Simulation summary

Formula & Space group & Case & Method & Remark & Result \\
\hline
Sr2ZnTe2F2 & P-4m2 & - & r²SCAN shifted to the HSE06 gap & - & refractive index for 589 nm light polarised normal to the c axis 2.51; refractive index along the c axis at 589 nm 2.36 \\
Ag2BC2 & I4/mmm & - & HSE06 & - & single-crystal elastic constant C33 38.93 GPa; single-crystal elastic constant C44 4.27 GPa; Poisson's ratio νH in the Hill approximation 0.340 \\
Sr3Mg4Ge4 & Immm & - & r2SCAN & - & Vzz(Mg) -0.46 ×10²¹ V/m²; electric field gradient asymmetry η at the magnesium nucleus 0.91; magnitude of CQ(Mg) 2.24 MHz; highest Mg NQR frequency 0.599 MHz \\
Zn0.633Pd0.367S & F-43m & random alloy & r2SCAN & The cell didn't keep the structure that is given, since its atoms lie 0.35 Å (rms) from their sites and it was strained by 6%, so its values are those of a distorted form & average length of the zinc–sulfur bonds in this structure 2.33 Å; average length of the palladium–sulfur bonds in this structure 2.39 Å \\
Tl2AgMnBr6 & C2/m & - & r²SCAN+U+rVV10 & - & enthalpy of formation -0.85 eV atom⁻¹ \\
tetragonal Y2BiO2 (103) on a rhombohedral Ba3Nb2O8 (01-12) substrate & - & - & r²SCAN+rVV10 & this method failed a lab check: work of separation & work of separation W_sep 1.01 J/m² \\
C11H12Cl2N6O & P-1 & - & r²SCAN + spin-orbit coupling & - & valence-band spin splitting 0.00 meV; valence-band spin-splitting coefficient α 0.00 eV Å; conduction-band spin splitting 0.00 meV; spin-splitting coefficient αCB 0.00 eV Å \\
Sn(HF2)F3 & C2/c & - & r²SCAN+rVV10 & - & Vzz(Sn) -24.3 ×10²¹ V/m²; electric field gradient asymmetry η at the tin nucleus 0.48; Vzz(H) 0.85 ×10²¹ V/m²; electric field gradient asymmetry η at the hydrogen nucleus 0.30; magnitude of CQ(H) 0.059 MHz; highest H NQR frequency 0.049 MHz \\
Sr2InAlS5 & Cmc2_1 & hole-type charge carriers & HSE06 + spin-orbit coupling & - & Seebeck coefficient at 900 K and a carrier concentration of 1e+18 cm⁻³ 816 μV K⁻¹; Seebeck coefficient at 900 K and a carrier concentration of 1e+19 cm⁻³ 618 μV K⁻¹; Seebeck coefficient at 900 K and a carrier concentration of 1e+20 cm⁻³ 420 μV K⁻¹; Seebeck coefficient at 900 K and a carrier concentration of 1e+21 cm⁻³ 226 μV K⁻¹ \\
Sc2N & I4_1/amd & - & r²SCAN+D3(BJ)-ATM & - & enthalpy of formation -1.46 eV atom⁻¹ \\
Ca2FeRhSn4 & Amm2 & - & r2SCAN & - & Fe magnetic moment 2.63 Bohr magnetons \\
ordered CdS0.4Se0.6 & R3m & (11-20) face, 4.2 Å thin film & vdW-DF3-opt2 & - & surface EA 4.15 eV \\
ordered Ba0.5Sr0.5Mg2InGa & Amm2 & - & PET-MAD-S 1.6 (machine-learned potential) & - & Hill-averaged shear modulus GH 22.15 GPa; Young's modulus (Voigt–Reuss–Hill average) 55.28 GPa; Γ-point frequency of the computational cell's topmost phonon branch 226.4 cm^-1; ΔH_mix relative to BaMg2InGa (I4mm) and SrMg2InGa (I4mm) 4.554 meV atom⁻¹; Poisson's ratio νH in the Hill approximation 0.247; longitudinal wave speed cL in a polycrystal 3.941 km/s \\
CsLiS & P4/nmm & - & r²SCAN+rVV10 shifted to the HSE06 gap & - & refractive index in the long-wavelength limit 1.99; ion-clamped dielectric constant 3.97; n(589 nm) 2.06; Δn(λ → ∞) 0.005; birefringence (λ = 589 nm) 0.009; Abbe number 20 \\
K3Ce3InSe8 & R-3m & - & r²SCAN+rVV10 & - & computed E_CBM − E_VBM in the gapped spin channel 1.38 eV \\
Hf8In & I4/mmm & - & r2SCAN & - & interband ε2 averaged over 800–2500 nm 48 \\
nickel gallate & Imma & - & r²SCAN+U & - & band-gap shift per unit pressure 23.7 meV/GPa; computed derivative of the band gap with respect to ln V -5.03 eV; computed slope of the minimum direct gap vs. ln(V/V0) -5.03 eV; log-log slope of magnetic moment versus volume 0.01; bulk modulus under hydrostatic loading 212 GPa \\
ZrTiMn4 & F-43m & no spin & r2SCAN & - & average volume per atom 13.2 Å3/atom \\
SrAuAl6 & P4/mmm & - & r2SCAN & - & temperature coefficient of resistivity at 300 K 0.39 % per K; volume resistivity at 77 K 1.9 micro-ohm cm; lowest 8 nm nanowire resistivity among the three axes at 300 K 43 micro-ohm cm; current-weighted carrier mean free path ℓ (300 K) 16 nm; transport relaxation time τtr (Drude model, 300 K) 17 fs; electronic contribution to the thermal conductivity at 300 K (Wiedemann–Franz law) 49 W m⁻¹ K⁻¹ \\
gallium(III) sulfide & Imm2 & - & r2SCAN & - & elastic constant C11 117 GPa; elastic constant C12 3.5 GPa; elastic constant C13 20.8 GPa; elastic constant C22 79.5 GPa; elastic constant C23 22.5 GPa; elastic constant C33 49.5 GPa \\
ordered Sr0.5Ca0.5BiO3 & R3 & under biaxial strain of -1.5% in the (10-10) plane & PBEsol & - & average volume per atom 14.9 Å3/atom \\
Ti4GaN2 & P6_3/mmc & (20-21) face & r2SCAN & - & work function φ 3.89 eV \\
Pb2B2O5 & P1 & B vacancy, site 1a at 0.49 0.86 0.39, in the growth that favours it most & r²SCAN with HSE06 band edges & further charges may be stable & formation energy with the Fermi level at midgap 2.43 eV \\
Sr3Mg3Al8 & Immm & - & r2SCAN & - & calculated density 2.78 g/cc; E_compound − E_competing phases 12 meV atom⁻¹; cohesive energy 3.02 eV atom⁻¹; DOS at the Fermi level 0.27 per eV per atom \\
SrAl2TiO6 & C2/c & - & r2SCAN & - & band-gap shift per unit pressure 17.8 meV/GPa; computed derivative of the band gap with respect to ln V -1.94 eV; computed slope of the minimum direct gap vs. ln(V/V0) -2.45 eV; bulk modulus under hydrostatic loading 109 GPa \\
Fe6PdPt5 & Immm & - & HSE06 & - & computed energy band gap 0.00 eV \\
hexagonal Zr5Si3 (10-11) on an orthorhombic tin monosulfide (100) substrate & - & - & r²SCAN+rVV10 & - & shortest interatomic distance across the interface 2.49 Å; interface dipole -0.552 eV \\
Sr2NiCu3Sn4 & P-4m2 & - & r2SCAN & - & density of states at the Fermi energy including spin-orbit interaction 0.44 per eV per atom \\
KCu3Te2 & C2/m & electrons & HSE06 + spin-orbit coupling & - & peak τ-scaled power factor σS²/τ at 300 K 12 ×10¹⁰ W/(m K² s); peak τ-scaled power factor σS²/τ at 600 K 29 ×10¹⁰ W/(m K² s); peak τ-scaled power factor σS²/τ at 900 K 44 ×10¹⁰ W/(m K² s) \\
CuHg2AlS4 & I-4 & Cu vacancy & DD-RSH-CAM & - & acceptor ionization energy (0/-) 0.98 eV; (0/-) charge transition level below the CBM 0.79 eV \\
Cs4AuI7 & C2/m & - & r²SCAN+rVV10 & - & density of states at the Fermi level 0.15 per eV per atom \\
Ta3Nb4W & P4/mmm & - & r2SCAN & - & ħω_p 7.74 eV; rms electron group velocity at EF 5.87 ×10⁵ m/s; λ × ρ0 5.10 ×10⁻¹⁶ Ω m²; smallest intraband plasma frequency 7.58 eV; maximum plasma energy ħω_p 8.05 eV; ρλ along the most favorable axis 4.99 ×10⁻¹⁶ Ω m² \\